DFT results

orthorhombic Sn₃Zn₃Sc₂ in #47 by r²SCAN => Sc 3d orbital occupancy per atom 2.2, occupied Sc 3d band center relative to the Fermi level -2.07 eV, Zn 3d orbital occupancy per atom 10, occupied Zn 3d band center relative to the Fermi level -7.69 eV, Sn 5s orbital occupancy per atom 1.5, occupied Sn 5s band center relative to the Fermi level -7.89 eV
trigonal RuRaTeO₆ in #149 by r²SCAN => Ru 4d orbital occupancy per atom 5.8, occupied Ru 4d band centre relative to the VBM -3.70 eV, Te 5s orbital occupancy per atom 0.8, occupied Te 5s band centre relative to the VBM -10.72 eV, Te 5p orbital occupancy per atom 1.3, occupied Te 5p band centre relative to the VBM -6.90 eV
trigonal PuMgKBr₆ in #163 by r2SCAN+U => K 3p orbital occupancy per atom 6.0, occupied K 3p band centre relative to the VBM -12.76 eV, Pu 6d orbital occupancy per atom 1.8, Pu 5f orbital occupancy per atom 5.2, occupied Pu 5f band centre relative to the VBM -0.58 eV, Br 4p orbital occupancy per atom 5.5
orthorhombic RuTaZr₂ in #44 by r²SCAN => Zr 4d orbital occupancy per atom 3.1, occupied Zr 4d band center relative to the Fermi level -2.01 eV, Ta 5d orbital occupancy per atom 4.0, occupied Ta 5d band center relative to the Fermi level -1.94 eV, Ru 4d orbital occupancy per atom 7.3, occupied Ru 4d band center relative to the Fermi level -2.72 eV
orthorhombic Pd₅Fe₂Mn in #55 by r²SCAN => Mn 3d orbital occupancy per atom 5.4, occupied Mn 3d band center relative to the Fermi level -3.30 eV, Fe 3d orbital occupancy per atom 6.4, occupied Fe 3d band center relative to the Fermi level -3.86 eV, Pd 4d orbital occupancy per atom 9.4, occupied Pd 4d band center relative to the Fermi level -3.21 eV
Rb2W2O7 in P21/c by r²SCAN => Rb 4p orbital occupancy per atom 6.0, occupied Rb 4p band centre relative to the VBM -8.77 eV, W 5d orbital occupancy per atom 3.1, occupied W 5d band centre relative to the VBM -4.09 eV, O 2p orbital occupancy per atom 4.9, occupied O 2p band centre relative to the VBM -2.35 eV
tetragonal Ga₃Rh₄Ge in #123 by r²SCAN => Ge 4s orbital occupancy per atom 1.3, occupied Ge 4s band center relative to the Fermi level -10.07 eV, Ge 4p orbital occupancy per atom 2.5, occupied Ge 4p band center relative to the Fermi level -5.19 eV
tetragonal CuPd₉Hf₂ in #123 by r²SCAN => Hf 5d orbital occupancy per atom 2.7, occupied Hf 5d band center relative to the Fermi level -3.23 eV, Pd 4d orbital occupancy per atom 9.3, occupied Pd 4d band center relative to the Fermi level -2.91 eV, Cu 3d orbital occupancy per atom 9.8, occupied Cu 3d band center relative to the Fermi level -1.93 eV
triclinic Mn₃Cr₂VP₆O₂₄ in #1 by r2SCAN+U => P 3p orbital occupancy per atom 1.0, occupied P 3p band centre relative to the VBM -6.82 eV, O 2p orbital occupancy per atom 5.0, occupied O 2p band centre relative to the VBM -4.66 eV
tetragonal Ga₂Pt₉V in #123 by r²SCAN => Ga 4p orbital occupancy per atom 2.1, occupied Ga 4p band center relative to the Fermi level -5.04 eV
Y4Cu3O4S4 in I-42m by r²SCAN => S 3p orbital occupancy per atom 4.9, occupied S 3p band center relative to the Fermi level -3.17 eV
trigonal In₂Zr₄BN in #164 by r²SCAN => B 2p orbital occupancy per atom 2.5, occupied B 2p band center relative to the Fermi level -1.55 eV, N 2p orbital occupancy per atom 4.0, occupied N 2p band center relative to the Fermi level -5.29 eV
orthorhombic Ni₄TiHf₂Si₄ in #71 by r²SCAN => Hf 5d orbital occupancy per atom 3.2, occupied Hf 5d band center relative to the Fermi level -3.37 eV, Ti 3d orbital occupancy per atom 3.0, occupied Ti 3d band center relative to the Fermi level -2.02 eV, Ni 3d orbital occupancy per atom 8.9, occupied Ni 3d band center relative to the Fermi level -2.68 eV
tetragonal copper tungsten selenide in #111 by r2SCAN+rVV10 => Cu 3d orbital occupancy per atom 9.6, occupied Cu 3d band centre relative to the VBM -2.57 eV, W 5d orbital occupancy per atom 4.9, occupied W 5d band centre relative to the VBM -3.50 eV, Se 4p orbital occupancy per atom 4.5, occupied Se 4p band centre relative to the VBM -3.10 eV
orthorhombic Ba₂GeS₄ in #40 by r2SCAN+rVV10 => Ba 5p orbital occupancy per atom 6.0, occupied Ba 5p band centre relative to the VBM -11.70 eV, Ge 4s orbital occupancy per atom 1.2, occupied Ge 4s band centre relative to the VBM -9.36 eV, Ge 4p orbital occupancy per atom 2.2, S 3p orbital occupancy per atom 5.0
Rb2Cu3RhF12 in R-3m by r2SCAN+U => Rb 4p orbital occupancy per atom 6.0, occupied Rb 4p band centre relative to the VBM -8.98 eV, Cu 3d orbital occupancy per atom 9.1, occupied Cu 3d band centre relative to the VBM -3.24 eV, Rh 4d orbital occupancy per atom 6.6, occupied Rh 4d band centre relative to the VBM -3.22 eV
TiVCrFe in P4mm by r²SCAN => Ti 3d orbital occupancy per atom 2.9, occupied Ti 3d band center relative to the Fermi level -1.70 eV, V 3d orbital occupancy per atom 3.9, occupied V 3d band center relative to the Fermi level -1.94 eV, Cr 3d orbital occupancy per atom 5.2, occupied Cr 3d band center relative to the Fermi level -1.62 eV
YZnSn2 in P4/mmm by r²SCAN => Y 4d orbital occupancy per atom 2.5, occupied Y 4d band center relative to the Fermi level -2.72 eV, Zn 3d orbital occupancy per atom 10, occupied Zn 3d band center relative to the Fermi level -7.56 eV, Sn 5s orbital occupancy per atom 1.5, occupied Sn 5s band center relative to the Fermi level -7.48 eV
Sc5Sn2Sb2 in Cmce by r²SCAN => Sc 3d orbital occupancy per atom 1.9, occupied Sc 3d band center relative to the Fermi level -1.92 eV, Sn 5s orbital occupancy per atom 1.4, occupied Sn 5s band center relative to the Fermi level -7.90 eV, Sn 5p orbital occupancy per atom 3.3, occupied Sn 5p band center relative to the Fermi level -2.59 eV
SrCoSeO6 in C2 by r2SCAN+U => Co 3d orbital occupancy per atom 6.9, occupied Co 3d band centre relative to the VBM -3.29 eV, Se 4p orbital occupancy per atom 1.4, occupied Se 4p band centre relative to the VBM -6.36 eV, O 2p orbital occupancy per atom 4.9, occupied O 2p band centre relative to the VBM -2.75 eV
MgYb₂Se₄ spinel by r2SCAN+rVV10 => Yb 5d orbital occupancy per atom 1.9, Yb 4f orbital occupancy per atom 13.3, occupied Yb 4f band center relative to the Fermi level -1.42 eV, Se 4p orbital occupancy per atom 4.8, occupied Se 4p band center relative to the Fermi level -1.72 eV
Hf3Ir3GaGe2 in P-62m by r²SCAN => Ga 4p orbital occupancy per atom 2.5, occupied Ga 4p band center relative to the Fermi level -4.06 eV, Ge 4s orbital occupancy per atom 1.2, occupied Ge 4s band center relative to the Fermi level -10.27 eV, Ge 4p orbital occupancy per atom 3.0, occupied Ge 4p band center relative to the Fermi level -4.29 eV
trigonal Cr₂InTlO₈ in #164 by r²SCAN => Tl 6s orbital occupancy per atom 1.9, occupied Tl 6s band centre relative to the VBM -1.58 eV, Tl 6p orbital occupancy per atom 0.4, occupied Tl 6p band centre relative to the VBM -2.50 eV, In 5s orbital occupancy per atom 0.4, occupied In 5s band centre relative to the VBM -5.68 eV
hexagonal CoFe₃W₂ in #194 by r²SCAN => W 5d orbital occupancy per atom 5.1, occupied W 5d band center relative to the Fermi level -2.67 eV, Fe 3d orbital occupancy per atom 6.7, occupied Fe 3d band center relative to the Fermi level -2.90 eV, Co 3d orbital occupancy per atom 7.7, occupied Co 3d band center relative to the Fermi level -2.90 eV
Li3YBi2Se6 in C2/m by r²SCAN => Y 4d orbital occupancy per atom 1.7, Bi 6s orbital occupancy per atom 2.0, occupied Bi 6s band centre relative to the VBM -10.08 eV, Bi 6p orbital occupancy per atom 2.2, Se 4p orbital occupancy per atom 4.8, occupied Se 4p band centre relative to the VBM -2.09 eV
monoclinic Pa₂N₃F in #12 by r²SCAN => F 2p orbital occupancy per atom 5.4, occupied F 2p band centre relative to the VBM -6.47 eV
tetragonal BiPtCa₄O in #107 by r2SCAN+rVV10 => O 2p orbital occupancy per atom 5.4, occupied O 2p band center relative to the Fermi level -4.47 eV
triclinic C₄₀H₂₈N₂NiO₆ in #2 by r2SCAN+rVV10 => C 2p orbital occupancy per atom 2.6, occupied C 2p band centre relative to the VBM -5.69 eV, O 2p orbital occupancy per atom 4.4, occupied O 2p band centre relative to the VBM -4.96 eV
cubic InLi₃N₂ in #206 by r²SCAN => In 5s orbital occupancy per atom 0.8, occupied In 5s band centre relative to the VBM -6.11 eV, In 5p orbital occupancy per atom 1.3, occupied In 5p band centre relative to the VBM -3.73 eV, N 2p orbital occupancy per atom 4.6, occupied N 2p band centre relative to the VBM -1.68 eV
rhombohedral CdLi₃Na₃Cl₈ in #166 by r²SCAN => Cd 4d orbital occupancy per atom 10, occupied Cd 4d band centre relative to the VBM -6.30 eV, Cl 3p orbital occupancy per atom 5.7, occupied Cl 3p band centre relative to the VBM -1.26 eV
trigonal PaNaCsBr₆ in #163 by r2SCAN+rVV10 => Cs 5p orbital occupancy per atom 6.0, occupied Cs 5p band centre relative to the VBM -8.61 eV, Pa 6d orbital occupancy per atom 2.2, Pa 5f orbital occupancy per atom 1.8, occupied Pa 5f band centre relative to the VBM -1.31 eV, Br 4p orbital occupancy per atom 5.4
CuAu8Si2 in Immm by r²SCAN => Cu 3d orbital occupancy per atom 9.8, occupied Cu 3d band center relative to the Fermi level -2.77 eV, Au 5d orbital occupancy per atom 9.7, occupied Au 5d band center relative to the Fermi level -4.90 eV, Si 3p orbital occupancy per atom 3.1, occupied Si 3p band center relative to the Fermi level -4.87 eV